Computed values

Q: What does HSE06 give for CaSiN2 (I-42d)?
A: The calculated energy gap is 5.4 eV.
In experiments on CaSiN2 (orthorhombic, Pbca), the optical gap is 4.16 eV (powder, diffuse reflection spectrum).

Task: estimate the r²SCAN result for Ni2ZrIn (Pmma).
Answer: calculated energy gap 0.0 eV

Q: What does r²SCAN give for SrTiTeO5 (C2/c)?
A: The calculated energy gap is 1.3 eV.

Task: estimate the HSE06+D3 result for GeTe2S8O18F6 (P-1).
Answer: calculated energy gap 2.1 eV

Task: estimate the GLLB-SC result for NaIO3 (P63).
Answer: calculated energy gap 6.5 eV

Q: What does r²SCAN give for Y4RhAu3 (P4/mmm)?
A: The calculated energy gap is 0.0 eV.

Task: estimate the HSE06 result for Sr2GeS3 (C2/c).
Answer: calculated energy gap 3.1 eV

Task: estimate the HISS result for C24H10F24N10Rh2 (P-1).
Answer: calculated energy gap 5.2 eV